Computed values

We ran r2SCAN with spin–orbit coupling on electrons in In2Se3 in Cc and found that its maximum power factor divided by relaxation time at 300 K is 1.5 ×10¹⁰ W/(m K² s), its maximum power factor divided by relaxation time at 600 K is 4.0 ×10¹⁰ W/(m K² s) and its maximum power factor divided by relaxation time at 900 K is 7.2 ×10¹⁰ W/(m K² s).

When Fe4Zn5 in No. 139 is calculated with r²SCAN, the crystallographic density Dx is 7.92 g/cm3, the E_hull (compound itself excluded from the hull) is 13 meV atom⁻¹, the cohesive energy is 2.90 eV/atom and the total DOS at the Fermi energy is 0.40 per eV per atom.

We ran MACE-MPA-0 (machine-learned potential) on AgGaCl4 in No. 82 and found that its compression modulus is 5 GPa.

When AlGaN2(100) [wurtzite (11-20)] covered by CuBSe2(101) is calculated with r2SCAN+rVV10, the work per unit area to separate the interface into two free surfaces is 1.32 J m⁻², the shortest distance across the interface is 1.93 Å and the interfacial dipole shift is 0.515 eV.

When LaSc2Cu2Ga2 in No. 166 is calculated with r²SCAN, the Vzz at the La nucleus is -4.00 ×10²¹ V/m², the electric field gradient asymmetry η at the lanthanum nucleus is 0.00, the La quadrupolar coupling magnitude is 19.9 MHz, the highest La NQR frequency is 4.27 MHz, the Vzz at the Sc nucleus is 2.08 ×10²¹ V/m² and the electric field gradient asymmetry η at the scandium nucleus is 0.00.

When MgMnO2 in No. 59 is calculated with r2SCAN+U, the distance to the convex hull is 19 meV atom⁻¹ and the crystallographic density Dx is 4.55 g/cm3.

We ran HSE06 with spin–orbit coupling on ordered Mg0.5Hg0.5SiAs2 in No. 82 and found that its σ/τ (undoped, 900 K) is 0.00061 ×10¹⁸ per Ω m s.

We ran HSE on oxygen at the arsenic position complexed with oxygen at the arsenic position (O_As–O_As) in zinc-blende AlAs and found that its total magnetic moment in charge state +2 is 0 μB.

We ran r2SCAN+rVV10 on Sr2ZnBi5 in I4mm and found that its Vzz at the Sr nucleus is 1.62 ×10²¹ V/m², its electric field gradient asymmetry η at the strontium nucleus is 0.49, its Sr quadrupolar coupling magnitude is 11.9 MHz, its highest Sr NQR frequency is 1.95 MHz, its Vzz at the Zn nucleus is 5.08 ×10²¹ V/m² and its electric field gradient asymmetry η at the zinc nucleus is 0.00.

When YMg2Cr3S8 in No. 166 is calculated with r²SCAN, the specific heat cv at 298 K is 0.562 kJ/(kg K).

When ZnSbInS4 in Imma is calculated with GGA-PBEsol, the lowest q = 0 optical phonon frequency ν_opt (minus sign if imaginary) is 32.60 1/cm, the mean κ_lat (T = 300 K) is 2.799 W m⁻¹ K⁻¹ and the average lattice thermal conductivity of the isotopically pure crystal at 300 K is 2.807 W m⁻¹ K⁻¹.

We ran r²SCAN on Sc5Ru4Ga in No. 123 and found that its resistivity × MFP, worst axis is 15.6 ×10⁻¹⁶ Ω m².

When Ho7PtI12 in No. 148 is calculated with r2SCAN+rVV10, the elastic stiffness constant C15 is -1.3 GPa.

When 2H-NbS2 is calculated with GFN1-xTB (tight binding) (remark: doubtful: it relaxed to a cell whose proportions differ from the given one's by over 8%), the mean atomic volume is 15.6 A^3/atom.

We ran HSE on ScVF6 in Fm-3m and found that its magnitude of the largest V magnetic moment within atomic spheres is 1.55 μB.

When the copper–β-Ga2O3(001) interface is calculated with r²SCAN, the interfacial energy γ is 2.00 J m⁻².